Computed values

- 2D heterostructure MoS2/phosphorene: r2SCAN+rVV10 with HSE06 band edges (remark: this method failed a lab check: barrier for holes) valence band offset Ev(bottom layer) − Ev(top layer) 0.821 eV
- 2D heterostructure Bi2Se3/Sb2Te3: r2SCAN+rVV10 with HSE06 band edges (remark: unreliable, as it has next to no gap; this method failed a lab check: barrier for holes) valence band offset Ev(bottom layer) − Ev(top layer) 0.811 eV